palmierite-type Sr<sub>3</sub>V<sub>2</sub>O<sub>8</sub>(10-11) surface | band alignment in G0W0 (on r²SCAN's bands) (remark: about 2.0 eV more on a face of like energy; the crystal distorts in a learned potential) | E<sub>vac</sub> − E<sub>VBM</sub> (G0W0, lowest-energy surface): 6.45 eV | surface G0W0 electron affinity: 0.29 eV